Computed values

We ran r2SCAN with HSE06 band edges on a Nb atom occupying a Hf lattice site in cotunnite hafnium oxide [Pnma, No. 62] (remark: further charges may be stable) and found that its emission linewidth at 300 K for hole capture by the 0 charge state is 0.62 eV.